Ni5Sb2 was studied in DFT-r2SCAN, where its relative volume change upon formation from the pure elements equals -19.6 %, its formation energy equals -84.7 kJ/mol and its energy above the convex hull of competing phases equals 13.3 kJ/mol.
Within DFT-r2SCAN, FeCoAs (P-62m) is found to have a phonon entropy Sph(50 K) of 6.3 J/(mol K), a phonon entropy Sph(100 K) of 26.1 J/(mol K), a phonon entropy Sph(200 K) of 63.3 J/(mol K), a phonon entropy Sph(298 K) of 90.0 J/(mol K), a phonon entropy Sph(600 K) of 140.1 J/(mol K) and a phonon entropy Sph(1000 K) of 177.9 J/(mol K).
Zr6TiIn (P4/mmm) was studied in DFT-r2SCAN, where its E above hull equals 49 meV/atom, its atomisation energy per atom equals 5.25 eV/atom, its density of states at the Fermi energy equals 1.15 per eV per atom, its bare electronic specific heat coefficient γ equals 21.60 mJ/(mol K²) and its ρ equals 6.63 g/cm³.
Within DFT-r2SCAN, amorphous Cu57Y43 (remark: a learned potential made the glass) is found to have a DOS at EF of 0.74 per eV per atom and a noninteracting Sommerfeld coefficient of 2.0 ×10⁻⁴ k_B/K per atom.
Ca6Ag3Sn5 (Cm) was studied in DFT-r2SCAN, where its E above hull equals 17 meV/atom, its atomisation energy per atom equals 3.29 eV/atom, its density of states at the Fermi energy equals 0.39 per eV per atom, its bare electronic specific heat coefficient γ equals 12.9 mJ/(mol K²), its ρ equals 4.98 g/cm³ and its E_form (SOC) equals -0.620 eV/atom.
Mo3Ir (Pm-3n) was studied in DFT-PBEsol, where its frequency of the lowest Γ-point optical mode (negative values denote imaginary frequencies) equals 91.92 cm^-1, its isotropically averaged linear thermal expansion coefficient (TEC) at 300 K equals 6.729 ppm/K, its Grüneisen coefficient at a temperature of 300 K equals 2.301, its constant-pressure heat capacity at 300 K equals 99.00 J/(mol K) and its entropy (298.15 K) equals 140.72 J/(mol K).
Within DFT-r2SCAN, Y2Ni3GaSn4 (P-4m2) is found to have an E above hull of 106 meV/atom, an atomisation energy per atom of 4.26 eV/atom, a density of states at the Fermi energy of 0.36 per eV per atom, a bare electronic specific heat coefficient γ of 8.5 mJ/(mol K²), a ρ of 7.57 g/cm³ and an E_form (SOC) of -0.454 eV/atom.
double perovskite Ba2MgWO6 (Fm-3m) was studied in DFT-r2SCAN, where its CV at 50 K equals 37 J/(mol K), its CV at 100 K equals 92 J/(mol K), its CV at 200 K equals 163 J/(mol K), its CV at 298 K equals 199 J/(mol K), its CV at 600 K equals 234 J/(mol K) and its CV at 1000 K equals 244 J/(mol K).
Within DFT-r2SCAN, La2IrSi (Amm2) is found to have an E above hull of 66 meV/atom, an atomisation energy per atom of 5.74 eV/atom, a density of states at the Fermi energy of 0.85 per eV per atom, a bare electronic specific heat coefficient γ of 8.00 mJ/(mol K²), a ρ of 8.18 g/cm³ and an E_form (SOC) of -0.824 eV/atom.
Cr5MnSi2 (P-4m2) was studied in DFT-r2SCAN, where its E above hull equals 41 meV/atom, its atomisation energy per atom equals 3.90 eV/atom, its density of states at the Fermi energy equals 0.64 per eV per atom, its bare electronic specific heat coefficient γ equals 12.00 mJ/(mol K²) and its ρ equals 6.66 g/cm³.
Within DFT-r2SCAN, Pd3CuAl2 (P4/mmm) is found to have an E above hull of 30 meV/atom, an atomisation energy per atom of 4.60 eV/atom, a density of states at the Fermi energy of 0.35 per eV per atom, a bare electronic specific heat coefficient γ of 4.92 mJ/(mol K²) and a ρ of 8.75 g/cm³.
Within r2SCAN+rVV10, ordered Hg0.5Cd0.5Te (P3m1) is found to have a CV at 50 K of 28.8 J/(mol K), a CV at 100 K of 42.0 J/(mol K), a CV at 200 K of 47.6 J/(mol K), a CV at 298 K of 48.8 J/(mol K), a CV at 600 K of 49.6 J/(mol K) and a CV at 1000 K of 49.8 J/(mol K).
MoPt6Cu (P4/mmm) was studied in DFT-r2SCAN, where its E above hull equals 19 meV/atom, its atomisation energy per atom equals 5.70 eV/atom, its density of states at the Fermi energy equals 0.75 per eV per atom, its bare electronic specific heat coefficient γ equals 14.16 mJ/(mol K²), its ρ equals 18.65 g/cm³ and its E_form (SOC) equals -0.230 eV/atom.
BaTbMn2O5 (P4/nmm) was studied in r2SCAN+U, where its E above hull equals 0.0 meV/atom, its density of states at the Fermi energy equals 0.07 per eV per atom, its bare electronic specific heat coefficient γ equals 1.44 mJ/(mol K²), its ρ equals 6.83 g/cm³ and its total magnetic moment without the 4f contribution equals 0.00 μB per formula unit.
Mg2Ga3 (P4/mbm) was studied in DFT-r2SCAN, where its E above hull equals 59 meV/atom, its atomisation energy per atom equals 2.49 eV/atom, its density of states at the Fermi energy equals 0.33 per eV per atom, its bare electronic specific heat coefficient γ equals 3.90 mJ/(mol K²) and its ρ equals 4.52 g/cm³.
FeGaSi (F-43m) was studied in PBEsol+DMFT, where its coefficient of the T-linear term in the electronic heat capacity equals 7.338 mJ/(mol K²).